Simulation summary

[r²SCAN+rVV10] AlGaSe₃ (Cmc2₁): interlayer sliding barrier = 3.42 meV/Å^2
[r²SCAN+U] CoNi₂O₈P₂ (P2₁): mass density = 4.31 g/cc, ΔE vs. competing phases = 2 meV/atom
[r2SCAN meta-GGA] CoSn (P63/mmc): resistivity–mean free path product along the worst axis = 30.9 ×10⁻¹⁶ Ω m²
[r²SCAN shifted to the HSE06 gap] BiO₆PdTe (P3̄1c): computed onset energy in excess of the band gap Eg = 0.22 eV, direct absorption onset at α = 10 μm⁻¹ = 2.00 eV, α_dir(589 nm) = 39 per μm, ideal solar cell efficiency for a 0.5 μm thick absorber with direct absorption only = 20.9 %
[HSE06 hybrid DFT] Cs₃ErO₃ (C2/m) (remark: 4f levels left out): computed energy gap = 3.72 eV
[HSE06 hybrid DFT] MgNiO₄Si olivine: computed energy gap = 5.34 eV
[r²SCAN shifted to the HSE06 gap] Ca₆Cl₂HN₃ (P3̄m1): no(589 nm) = 2.17, refractive index nc at 589 nm = 2.21
[r2SCAN meta-GGA] MgSSe₂Zn₂ (Cmc2₁): lowest optical-branch frequency at the BZ center (negative for an imaginary mode) = 59.98 cm-1
[r2SCAN meta-GGA] Cu₂PS₄ (I4̄2m): electronic DOS at the Fermi energy = 0.69 per eV per atom
[Boltzmann equation in r²SCAN+rVV10, with Be's mass set to 112.4] Be5Te3Se2 (C2), temperature: 300, mass of: Be, mass: 112.4: share of κ_lat due to interband phonon tunnelling at room temperature (r2SCAN, Boltzmann equation, mass substitution on one element) = 1.14 %, four-phonon scattering fraction for heat-carrying modes at room temperature from the Boltzmann transport equation with r2SCAN and an altered atomic mass for one element = 5.4 %, phonon mean free path at 50% cumulative lattice thermal conductivity at room temperature (BTE, r2SCAN, one element's mass changed) = 143.6 nm, κph,a (300 K, r2SCAN BTE, modified mass for one atomic species) = 17.17 W/mK, phonon thermal conductivity along the b axis at room temperature from r²SCAN Boltzmann transport calculations with the mass of one atomic species modified = 16.56 W/mK, phonon thermal conductivity in the c direction at room temperature from the BTE with r2SCAN force constants and one element assigned a different mass = 17.91 W/mK
[GGA-PBEsol] Cl₆CsNb (R3̄): shear modulus (VRH average) = 5.69 GPa, E_VRH = 14.49 GPa, second-order elastic constant C11 = 18.29 GPa, second-order elastic constant C12 = 6.39 GPa, second-order elastic constant C13 = 5.13 GPa
[Boltzmann equation in r²SCAN+rVV10] BN (R-3m), temperature: 300: directionally averaged lattice thermal conductivity κL at room temperature from the r2SCAN phonon BTE = 207.31 W/mK, mode-averaged phonon linewidth normalized by frequency at room temperature in r2SCAN with van der Waals corrections = 0.5 %, r2SCAN BTE coherent share of κ_lat at room temperature = 0.14 %; vs experimental value: BN (cubic, F-43m): thermal conductivity = 6 W/(cm K) (300 K)
[HSE06 hybrid DFT] Pd₅Ti₃ (P4/mmm), uniaxial strain ∥ [100]: -1.2%: mean density of states in a window of roughly ±0.2 eV centred on EF = 0.468 states/eV per atom, E(ε) − E(0) = 0.347 meV/atom, tension-positive uniaxial stress = -0.519 GPa
[r²SCAN+U] Ba₂CmMoO₆ (P1̄): average Bader charge of Ba = 1.58 e, mean net Bader charge per curium atom = 2.06 e, average Bader charge of Mo = 2.65 e, average Bader charge of O = -1.31 e
[r²SCAN+D3(BJ)] PtS₆SnTi (P3m1), using the HfSnPtS₆ cell parameters: lowest optical-branch frequency at the BZ center (negative for an imaginary mode) = 20.41 cm-1
[r2SCAN meta-GGA] Ca₃PdZn₃ (C2/m): bandwidth of hyperbolic dispersion = 0.00 eV, mean interband ε″ (800–2500 nm) = 36
[r²SCAN+rVV10] ScTe (P4/nmm): modulus of rigidity (G) = 34 GPa, E = 87 GPa
[r2SCAN meta-GGA] Mn₂Rh (I4/mmm): bulk modulus B = 133 GPa
[HSE06 hybrid DFT] Ag₂KSrTe₄ (I4mm): heat of formation = -0.81 eV atom⁻¹
[r2SCAN meta-GGA] BaWO4 (P21/c): vibrational Helmholtz free energy at 50 K = 64 meV/atom, vibrational Helmholtz free energy at 100 K = 62 meV/atom, vibrational Helmholtz free energy at 200 K = 49 meV/atom, vibrational Helmholtz free energy at 298 K = 28 meV/atom, vibrational Helmholtz free energy at 600 K = -71 meV/atom, vibrational Helmholtz free energy at 1000 K = -257 meV/atom
[GGA-PBEsol] CdO₆Sr₂Zn₃ (C2), using the Ba₂Zn₃CdO₆ cell parameters (remark: without LO-TO splitting): maximum zone-center phonon frequency (no LO-TO splitting) = 578 cm-1
[r2SCAN meta-GGA] As₆BeZn₈ (Cmm2): bulk modulus B = 72 GPa
[r2SCAN meta-GGA] L12 AuCu₃: mass density = 12.36 g/cc, ΔE vs. competing phases = -10 meV/atom, cohesive energy of the solid = 3.82 eV atom⁻¹, total density of states (TDOS) at EF = 0.26 per eV per atom
[r2SCAN meta-GGA] pyrite-type P₂Si (Pa3̄): volume-specific absorption cross-section σ_abs/V of a small sphere in H₂O (400–700 nm) = 4.3 μm²/μm³, volume-specific absorption cross-section σ_abs/V of a small sphere in H₂O (700–1350 nm) = 0.33 μm²/μm³